Computed values

SrPbO₂ in #99 by RPA@r2SCAN (remark: doubtful: the cell and its end members may not have kept one structure) → mixing energy relative to PbO and SrO in the P4/nmm structure -1.185 meV/atom